Cr5NiTe6 in P-3m1
functional: PET-OMat-S (machine-learned potential)
unit-cell volume (12 atoms): 266.4 Å³

Nb5S4 in I4/m
functional: r2SCAN
volume of the unit cell (18 atoms): 311.4 Å³

Hf2Nb3WN6 in Amm2
functional: PBEsol
cell volume (24 atoms): 255.5 Å³
volume per atom: 10.65 Å³

Pb3CdS4 in Imm2
functional: r2SCAN+rVV10
cell volume (16 atoms): 397.5 Å³

CsGd2Ag3Se5 in Cmcm
functional: r2SCAN+rVV10
unit cell volume (Z = 4): 1156 Å³

Nb2CS2 in R-3m
functional: r2SCAN+D3
volume of the unit cell (hexagonal axes, 15 atoms): 235.8 Å³

Ce2TaPO8 in Cm
functional: MACE-MPA-0 (machine-learned potential)
conventional cell volume: 293.8 Å³
number of atoms in the cell: 24

IrNiSi2 in Pmc2_1
functional: PET-OMat-S (machine-learned potential)
unit cell volume: 106.5 Å³
number of atoms in the cell: 8